With r2SCAN meta-GGA, we obtain for SnS2 (Fd-3m) a unit cell volume (Z = 16) of 1137 Å³ and a volume per atom of 23.68 Å³.
With r2SCAN meta-GGA, we obtain for Pt2Pd2GeSi (Cm) a unit cell volume (24 atoms) of 382.9 Å³ and a volume per atom of 15.96 Å³.